Crystal, Space group, Case, Functional, Remark, Result
orthorhombic MgCoAl4 (111), "Cmcm, orthorhombic", -, r2SCAN, -, E_surf 1.28 J m⁻²
cubic Cu7Sn, "Fm-3m, cubic", -, r2SCAN, -, total DOS at the Fermi energy calculated with SOC 0.24 per eV per atom
tetragonal Bi2Cu2ZrO4Se2, "I4/mmm, tetragonal", -, r2SCAN, -, effective mass of electrons 0.23 mₑ
BaSrO4, Pmmm, 1 + 1 superlattice, r²SCAN+D3(BJ)-ATM, doubtful, reciprocal of the direction-averaged inverse hole effective mass 1.028 mₑ
tetragonal Cu2Al4Bi, "I4/mmm, tetragonal", -, r2SCAN, -, mass per unit volume 5.63 g cm⁻³; crystal binding energy relative to isolated atoms 3.62 eV per atom; total density of states (TDOS) at EF 0.25 per eV per atom
orthorhombic Sc2InIrO8, "Cmmm, orthorhombic", -, r2SCAN, -, magnitude of the In quadrupole coupling constant 425 MHz; position of the highest-frequency peak in the indium NQR spectrum 68.6 MHz
tetragonal Cu2CdSiSe4, "I-42m, tetragonal", -, r2SCAN, -, "single-axis rms displacement u_rms (Cu, 0 K) 0.055 angstrom; single-axis rms displacement u_rms (Cd, 0 K) 0.047 angstrom; single-axis rms displacement u_rms (Si, 0 K) 0.048 angstrom; single-axis rms displacement u_rms (Se, 0 K) 0.043 angstrom"
orthorhombic Gd2IrO6, "P212121, orthorhombic", for T = 600 K, r2SCAN, -, Λ_median of heat-carrying phonons 30 nm; median speed of heat-carrying phonons 2.4 km/s; median τph (heat carriers) 11 ps